formula & symmetry & case & theory & result \\
\hline
Hf2C & P-3m1 & on the lattice of Ta2C & DFT (r2SCAN) & average DOS within approximately ±0.2 eV of the Fermi level 0.486 states/eV per atom; mean carrier speed at the Fermi energy 3.894 10⁵ m/s; Voigt–Reuss–Hill shear modulus 112.5 GPa; Hill-averaged Young's modulus 295.1 GPa; stiffness matrix element C11 513.9 GPa; stiffness matrix element C12 133.2 GPa \\
Ta2Re4Mo & C2/m & - & DFT (LDA) & average DOS within approximately ±0.2 eV of the Fermi level 0.743 states/eV per atom \\
YCo2Ga2 & I4/mmm & (100) surface, 6.0 Å film & HSEsol & average DOS within approximately ±0.2 eV of the Fermi level 0.650 states/eV per atom \\
YIrSi3 & I4mm & - & DFT (PBEsol) & average DOS within approximately ±0.2 eV of the Fermi level 0.292 states/eV per atom \\
Co3Ga2B2 & Cmmm & - & DFT (r2SCAN) & average DOS within approximately ±0.2 eV of the Fermi level 0.611 states/eV per atom; Voigt–Reuss–Hill shear modulus 72.14 GPa; Hill-averaged Young's modulus 193.0 GPa; ν (Hill average) 0.338; polycrystalline longitudinal elastic wave velocity vl 5.980 km s⁻¹; aggregate shear-wave velocity VS 2.959 km s⁻¹ \\
SrLaGe4 & I-4m2 & - & DFT (PBEsol) & average DOS within approximately ±0.2 eV of the Fermi level 0.411 states/eV per atom \\
TiGe & Cmcm & on the lattice of ZrGe & r²SCAN+SOC & average DOS within approximately ±0.2 eV of the Fermi level 0.711 states/eV per atom; mean carrier speed at the Fermi energy 2.587 10⁵ m/s \\
Sr2LiAgIn4Pb2 & Amm2 & - & hybrid DFT (HSE06) & average DOS within approximately ±0.2 eV of the Fermi level 0.152 states/eV per atom \\
Nb3CoAl3Ge2 & P-62m & - & DFT (LDA) & average DOS within approximately ±0.2 eV of the Fermi level 0.396 states/eV per atom \\
Mn2AlGaN & P4/mmm & on the lattice of Mn2RuGaN & DFT (LDA) & average DOS within approximately ±0.2 eV of the Fermi level 0.854 states/eV per atom; near-EF spin polarization -20.72 %; maximum site-projected spin moment 1.084 μB; MAE per atom (> 0 for easy axis) 0.043 meV per atom; Ku 0.617 MJ/m³; atomic orbital magnetic moment (most magnetic element) 0.019 μB \\
Sr3Ni3Ga4 & R3m & (11-20) surface, 15.4 Å film & r²SCAN+rVV10 & average DOS within approximately ±0.2 eV of the Fermi level 0.572 states/eV per atom \\
Ir2NiCuAl4 & Amm2 & - & DFT (r2SCAN) & average DOS within approximately ±0.2 eV of the Fermi level 0.291 states/eV per atom; Voigt–Reuss–Hill shear modulus 88.87 GPa; Hill-averaged Young's modulus 232.0 GPa; ν (Hill average) 0.305; polycrystalline longitudinal elastic wave velocity vl 5.674 km s⁻¹; aggregate shear-wave velocity VS 3.004 km s⁻¹ \\
NbCoSi & P4/nmm & - & rMS-RPBEl & average DOS within approximately ±0.2 eV of the Fermi level 0.470 states/eV per atom \\
RhCuTe4 & P2/m & +1.6% uniaxial strain along [100], other dimensions held & hybrid DFT (HSE06) & average DOS within approximately ±0.2 eV of the Fermi level 0.216 states/eV per atom \\
V4GaGe & P4/mmm & +1% biaxial strain in the (001) plane & AM05 & average DOS within approximately ±0.2 eV of the Fermi level 0.797 states/eV per atom; strain energy per atom 2.755 meV per atom; avg. in-plane stress (+ = tension) 3.335 GPa \\
MnAu4Zn3 & I4/mmm & - & DFT (PBEsol) & average DOS within approximately ±0.2 eV of the Fermi level 0.271 states/eV per atom; near-EF spin polarization -1.93 %; maximum site-projected spin moment 3.767 μB; MAE per atom (> 0 for easy axis) -0.223 meV per atom; Ku -2.318 MJ/m³; atomic orbital magnetic moment (most magnetic element) -0.015 μB \\